Calculated properties

According to PET-OMAD-S (machine-learned potential), BaZnGe in P63/mmc has a unit cell volume (Z = 2) of 160.4 Å³.

According to DFT (PBEsol), Nb₂O₇Sn₂ in C2/m, monoclinic has a cell volume V (Z = 2) of 306.1 Å³.

According to DFT (PBEsol), YInCu2O2Se2 in P4mm has a unit cell volume (Z = 1) of 127.4 Å³.

According to r2SCAN meta-GGA, ZrCrMn in Pm has a cell volume V of 199.4 Å³, a number of atoms in the cell of 12 and a volume per atom of 16.62 Å³.